Calculations on Tl2PmTbSe4 (P2/m) with r2SCAN+rVV10 yield an electron effective mass along a of 0.48 m_0, a b-axis electron effective mass of 0.66 m_0 and an effective electron mass along c* of 6.1 m_0.
Calculations on Nb3IBr7 (P3m1) with r2SCAN+rVV10 yield an ab-plane effective electron mass of 5.5 m_0 and a c-axis electron effective mass of 15 m_0.